Computed values

LaZn2Sn2 [Cmcm] by DFT (r2SCAN) -> bare intraband plasma frequency ħω_p 4.30 eV, minimum unscreened ħω_p over polarizations 2.24 eV, first (lowest) plasmon energy 13.15 eV, −ε$_{1}$/ε$_{2}$ at 633 nm 0.09, solar absorptance of an opaque sample 36 %, VLT (10 nm film) 17 %
SrLaFeO4 [I4mm] by r2SCAN+U -> oxygen 2p occupation number per atom 5.1, centre of gravity of the occupied O 2p states with respect to the top of the valence band -2.37 eV
germanium/GaAs$_{0.5}$Sb$_{0.5}$ (substrate: GaAs$_{0.8125}$Sb$_{0.1875}$(110)) by HSE06+SOC (remark: this method failed a lab check: barrier for electrons) -> CBO (GaAs$_{0.5}$Sb$_{0.5}$ − Ge) 0.332 eV
Fe$_{2}$MgSr$_{4}$O$_{6}$S$_{2}$ [P$\bar{4}$m2], at a temperature of 300 K by DFT (r2SCAN) -> a-axis lattice thermal conductivity 5.7 W/m·K, lattice thermal conductivity κ$_{l}$ in the b direction 5.7 W/m·K, lattice part of the thermal conductivity along c 2.3 W/m·K
Zn$_{2}$Ni$_{5}$Fe [I4/mmm] by DFT (r2SCAN) -> K$_{0}$ 185 GPa
InMnTlBr$_{4}$ [P2$_{1}$/m] by r2SCAN+U+rVV10 -> Curie-Weiss temperature θ$_{CW}$ -6.3 K
orthorhombic perovskite TmLaO$_{3}$, antisite Tm on the La sublattice by r2SCAN with HSE06 band edges (remark: further charges may be stable) -> no-phonon line energy for hole trapping by the defect in charge state -2 5.51 eV, lattice reorganization energy λ (h⁺ capture, initial q = -2) 0.74 eV, mean phonon energy E$_{ph}$ for capture of a hole by the -2 charge state 49 meV, lower limit of the Huang-Rhys parameter for hole capture at q = -2 15.1, photoluminescence peak energy for radiative recombination of a valence-band hole with the defect in charge state -2 4.77 eV
4H-carborundum, substitutional P on the C site adjacent to substitutional P on the Si site by hybrid DFT (HSE06) -> net spin magnetic moment m$_{s}$ at defect charge +2 0 Bohr magnetons, net spin magnetic moment m$_{s}$ at defect charge 0 0 Bohr magnetons
Pb$_{6}$Tl$_{6}$CdK$_{6}$(02$\bar{2}$1) [R$\bar{3}$] by DFT (r2SCAN) (remark: perhaps lowered by a distortion) -> surface energy γ 0.18 J m-2
FeF$_{2}$·2H$_{2}$O [C2/m] by r2SCAN+U+rVV10 -> Bader partial charge averaged over Fe sites 1.59 e, Bader partial charge averaged over O sites -1.27 e, Bader partial charge averaged over H sites 0.65 e, Bader partial charge averaged over F sites -0.81 e
Sm5As2O10Cl [C2/m] by hybrid DFT (HSE06) (remark: 4f levels left out) -> computed direct band gap 4.54 eV
Fe$_{6}$ScGe$_{4}$ [R$\bar{3}$m] by DFT (r2SCAN) (remark: metallic, and in good metals electrons carry most of the heat) -> Pugh's ratio B/G 1.98, longitudinal wave speed c$_{L}$ 5.62 km/s, v$_{t}$ 3.08 km/s, Debye sound velocity v$_{D}$ 3.44 km/s, Debye temperature T$_{D}$ 429 K, glass limit of κ$_{lat}$ 1.2 W/m·K
Hf$_{4}$Mg$_{2}$CN [P$\bar{3}$m1] by DFT (r2SCAN) -> total DOS at the Fermi energy calculated with SOC 0.46 per eV per atom, atomisation energy per atom including spin-orbit effects 5.73 eV atom⁻¹
AlAgMg [Imma] by DFT (r2SCAN) -> reflectance at 450 nm 73 %, reflectance at 550 nm 71 %, reflectance at 633 nm 72 %, reflectance at 650 nm 72 %
Sc$_{2}$Ba$_{2}$O$_{5}$ [Pbam], holes by r2SCAN+SOC (remark: The holes are so heavy that they may hop rather than move in bands, which the calculation assumes) -> thermopower at 900 K for a doping level of 1e+18 cm⁻³ 812 uV/K, thermopower at 900 K for a doping level of 1e+19 cm⁻³ 614 uV/K, thermopower at 900 K for a doping level of 1e+20 cm⁻³ 416 uV/K, thermopower at 900 K for a doping level of 1e+21 cm⁻³ 215 uV/K
AgCsTeS$_{3}$ [P2$_{1}$/c] by r2SCAN+rVV10 -> elastic stiffness constant C$_{46}$ -2.0 GPa